Task: estimate the r2SCAN meta-GGA result for La2RhAuGa (P2_1/m, no. 11).
Answer: rhodium electric field gradient (Vzz) -15.1 ×10²¹ V/m², rhodium electric field gradient (EFG) asymmetry parameter 0.55, gallium electric field gradient (Vzz) -8.29 ×10²¹ V/m², gallium electric field gradient (EFG) asymmetry parameter 0.33, unsigned quadrupole coupling constant (QCC) of Ga 34.3 MHz and highest nuclear quadrupole resonance frequency of gallium 17.5 MHz

Q: What does DFT-LDA give for CuAgBr2Cl2 (C2, no. 5) (remark: not the ground state; doubtful)?
A: The V/N is 21.8 Å³/atom.

Task: estimate the r2SCAN+rVV10 result for In2SnTe (I-42d, no. 122) (remark: may be too low, without LO-TO splitting).
Answer: upper limit of the phonon spectrum 199 1/cm

Q: What does r2SCAN with HSE06 band edges give for Br on the O site (Br_O) in Sr2CuO2Br (R-3m, no. 166) (in the growth that favours it most)?
A: The formation energy at the VBM for charge state +1 is 0.43 eV.

Task: estimate the r2SCAN meta-GGA result for delafossite SmCuO2 (at 300 K).
Answer: phonon thermal conductivity (κph) 12 W/mK, monoisotopic lattice thermal conductivity 12 W/mK, lattice thermal conductivity of a polycrystal with 100 nm grains 5.8 W/mK, lattice thermal diffusivity (D_lat) 5.6 mm²/s, heat capacity at constant volume (Cv) 2.08 MJ/(m³ K) and heat-capacity-weighted phonon–phonon linewidth in per cent of frequency 2.9

Task: estimate the r2SCAN meta-GGA result for BaLa2Ni (R-3m, no. 166).
Answer: unsigned quadrupole coupling constant (QCC) of La 17.0 MHz, highest nuclear quadrupole resonance frequency of lanthanum 3.64 MHz, nickel electric field gradient (Vzz) -0.57 ×10²¹ V/m², nickel electric field gradient (EFG) asymmetry parameter 0.00, unsigned quadrupole coupling constant (QCC) of Ni 2.22 MHz and highest nuclear quadrupole resonance frequency of nickel 1.11 MHz

Q: What does r2SCAN meta-GGA give for Sc4Ti3O12 (P1, no. 1) (at 300 K)?
A: The κL along a is 2.6 W/mK, the κL,b is 2.8 W/mK and the κph ∥ c is 2.8 W/mK.

Q: What does r2SCAN meta-GGA give for Pd8Ga2Ge (Immm, no. 71)?
A: The 400–700 nm absorption cross section per volume of a sphere in water in the small-particle limit is 18 μm²/μm³ and the 700–1350 nm absorption cross section per volume of a sphere in water in the small-particle limit is 4.6 μm²/μm³.

Q: What does r2SCAN meta-GGA give for Cu6Fe2SnS8 (P-4m2, no. 115) (at 300 K)?
A: The phonon thermal conductivity (κph) is 4.2 W/mK, the monoisotopic lattice thermal conductivity is 4.3 W/mK, the lattice thermal conductivity of a polycrystal with 100 nm grains is 2.0 W/mK, the lattice thermal diffusivity (D_lat) is 2.0 mm²/s, the heat capacity at constant volume (Cv) is 2.10 MJ/(m³ K) and the heat-capacity-weighted phonon–phonon linewidth in per cent of frequency is 3.6.

Q: What does r2SCAN meta-GGA give for MgNi2 (Fd-3m, no. 227)?
A: The E_f is -0.16 eV per atom.
Experiment gives MgNi2 (P63/mmc) a formation enthalpy of -55.2 kJ/mol.

Task: estimate the r2SCAN+rVV10 result for C13H13FN2OS (P-1, no. 2).
Answer: theoretical Eg (direct) 2.82 eV

Task: estimate the PBEsol+DMFT result for Ni9Fe2Sn (Immm, no. 71).
Answer: largest paramagnetic-state d-shell local moment at long times 2.427 μB and highest instantaneous on-site magnetic moment of the d electrons 2.689 μB

Task: estimate the r2SCAN meta-GGA result for YSbO2S (P2_1/m, no. 11).
Answer: effective mass mn* for electrons 16° away from [10−1] 0.49 m₀, b-axis electron effective mass 0.58 m₀ and effective mass mn* for electrons 5° away from [101] 4.0 m₀

Q: What does r2SCAN+rVV10 give for P63/mmc Ta3AlC2(0001) on Fm-3m YP(100)?
A: The work of separation W_sep is 2.82 J/m^2, the shortest interatomic distance across the interface is 2.57 Å and the Φ(film) − Φ(substrate) is 1.06 eV.

Task: estimate the r2SCAN meta-GGA result for TaRh2Au (Pmmn, no. 59).
Answer: E_f -0.44 eV per atom

Task: estimate the r2SCAN+rVV10 result for Sr3O(OH)4 (P-3m1, no. 164).
Answer: density ρ 3.56 g/cc, formation energy ΔEcp relative to the most competing phases 40 meV/atom and cohesive energy (E_coh) 4.60 eV per atom